Simulation summary

With HISS, we obtain for Mn2Sb2Sr (P-3m1, #164) (remark: not the ground state; doubtful: it relaxed to a cell whose proportions differ from the given one's by over 8%) a volume of 29.7 Å³ per atom.